compound, space group, case, functional, remark, result
tetragonal ordered InAs0.8Sb0.2, #119, +1.6% [001] uniaxial strain, PET-OMAD-S+D3(BJ) (machine-learned potential), -, lowest optical phonon at the zone centre (negative if imaginary) 34.12 cm⁻¹
trigonal Dy2O2(CN2), #164, -, DD-r2SCANH, 4f levels left out, excess of the least direct gap over the band gap by DD-r2SCANH 0.00 eV
orthorhombic Sc2ZnGa3, #69, -, r²SCAN, -, states at the Fermi level per eV per atom of its element (Sc 3d) 0.87; states at the Fermi level per eV per atom of its element (Zn 3d) 0.017; states at the Fermi level per eV per atom of its element (Ga 4s) 0.017; states at the Fermi level per eV per atom of its element (Ga 4p) 0.21
trigonal Ga6N2P3As, #156, biaxially strained by +2% in the (0001) plane, GGA-PBEsol, -, volume 18.0 Å³/atom
orthorhombic ZrMnB4, #55, -, r²SCAN, -, shear modulus 205 GPa; Young's modulus 473 GPa
SrZrF6, Fm-3m, -, r²SCAN, doubtful, hole mass (harmonic mean over directions) 6.125 m_e
monoclinic lanthanum(III) tungstate (La2W3O12), #15, -, HSE, -, electronic permittivity 3.54; refractive index 1.88; birefringence 0.041; reflectance below the gap 0.094; electronic polarisability 28.3 Å³ per formula unit
half-Heusler TiPdSn, #216, (100) face, r²SCAN, -, surface energy 1.69 J/m2